{"formula": "Au4La", "sg": "I4/mmm", "xc": "MS-B86bl", "density of states within about 0.2 eV of the Fermi energy [states/eV per atom]": 0.363}
{"formula": "SiZn2", "sg": "Fm-3m", "xc": "DFT-r2SCAN", "density of states within about 0.2 eV of the Fermi energy [states/eV per atom]": 0.190, "avg. Fermi velocity v_F [10⁵ m/s]": 10.22}
{"formula": "MoS3Sr", "sg": "Pm-3m", "case": "at 1.5 GPa", "xc": "DFT-HSE06", "density of states within about 0.2 eV of the Fermi energy [states/eV per atom]": 0.421}
{"formula": "AlCNbTi", "sg": "P-6m2", "xc": "DFT-r2SCAN", "density of states within about 0.2 eV of the Fermi energy [states/eV per atom]": 0.339}
{"formula": "OSn2Zr6", "sg": "P-3m1", "xc": "r2SCAN+rVV10", "density of states within about 0.2 eV of the Fermi energy [states/eV per atom]": 0.766}
{"formula": "Co3FeGa2", "sg": "P4/mmm", "xc": "DFT-HSE06", "density of states within about 0.2 eV of the Fermi energy [states/eV per atom]": 0.259, "near-E_F spin polarization [%]": 5.83, "maximum spin magnetic moment on a single atom [μ_B]": 3.250}
{"formula": "LaAl", "sg": "P63/mmc", "xc": "BEEF-vdW", "remark": "doubtful", "density of states within about 0.2 eV of the Fermi energy [states/eV per atom]": 0.889}
{"formula": "S2Sc3", "sg": "R-3m", "case": "+6.75% shear strain between [11-20] and [0001]", "xc": "DFT (LDA)", "density of states within about 0.2 eV of the Fermi energy [states/eV per atom]": 0.929, "strain energy E_s [meV/atom]": 13.27, "shear component of the stress tensor [GPa]": 3.327}
{"formula": "GST124", "sg": "R-3m", "case": "+3% biaxial strain in the (0001) plane", "xc": "DFT-r2SCAN", "density of states within about 0.2 eV of the Fermi energy [states/eV per atom]": 0.450, "mean in-plane stress σ_∥ (positive = tensile) [GPa]": 1.434}
{"formula": "Co2Ge2Ni", "sg": "R3m", "case": "+0.8% uniaxial strain along [11-20]", "xc": "AM05", "density of states within about 0.2 eV of the Fermi energy [states/eV per atom]": 0.510}
{"formula": "Ga3Ni2Y2", "sg": "C2/m", "case": "+4.5% shear strain between [010] and [001]", "xc": "DFT (LDA)", "density of states within about 0.2 eV of the Fermi energy [states/eV per atom]": 0.702}
{"formula": "BiSbSc2Ti2", "sg": "I4mm", "xc": "DFT-r2SCAN", "density of states within about 0.2 eV of the Fermi energy [states/eV per atom]": 1.096}